Computed values

Sn2Ge3Si3 [Cm] / LDA / cell volume 374.3 Å³ / number of atoms in the cell 16
KNaLi2Be4Sb4 [C2/m] / PET-OMAD-S (machine-learned potential) / volume of the unit cell 489.5 Å³ / number of formula units Z 2
skippenite (Bi₂Se₂Te) / r²SCAN+rVV10 / unit cell volume (hexagonal axes) 462.6 Å³ / number of atoms in the cell 15 / volume per atom 30.84 Å³
W2SbAs3S4 [Pc] / HSE06+D3 / volume of the conventional unit cell (Z = 2) 392.0 Å³
Y5AsSe4 [Immm] / HSE06 / volume of the conventional unit cell 476.0 Å³ / number of atoms in the cell 20
orthorhombic Sc₂AlN₃ [Immm] / PBEsol / unit cell volume (Z = 2) 123.3 Å³ / volume per atom 10.28 Å³
hexagonal SrAg₂ [P6/mmm] / PBEsol+D3(BJ) / unit cell volume (3 atoms) 71.76 Å³
orthorhombic Sc₃Co₂Ge₃ [Cmcm] / r2SCAN / volume of the conventional unit cell (Z = 4) 527.0 Å³
SnCSi2O8 [Cmmm] / r2SCAN / unit-cell volume (Z = 2) 211.3 Å³
orthorhombic CsAu₂I₃ [Cmcm] / r²SCAN+rVV10 / conventional cell volume (Z = 4) 913.2 Å³
tetragonal TaNbSe [P4/nmm] / r²SCAN+D4 / unit cell volume 114.1 Å³ / number of formula units Z 2
tetragonal ordered Ta₀.₅Nb₀.₅Ru [P4/mmm] / LAK / volume of the conventional unit cell (4 atoms) 66.55 Å³
tetragonal SrMgTi₂N₄ [P4mm] / r2SCAN / cell volume (8 atoms) 108.2 Å³ / volume per atom 13.52 Å³
cubic LiV₃Rh₄Sb₄ [P4̄3m] / r2SCAN / volume of the conventional unit cell (12 atoms) 219.4 Å³ / volume per atom 18.28 Å³
tetragonal MgMn₄O₉ [P4/n] / PBE+U / volume of the unit cell 283.1 Å³ / number of atoms in the cell 28 / volume per atom 10.11 Å³
Sn2Mn3S3Se2 [R3m] / PET-OMat-S (machine-learned potential) / unit cell volume (hexagonal axes, 30 atoms) 831.6 Å³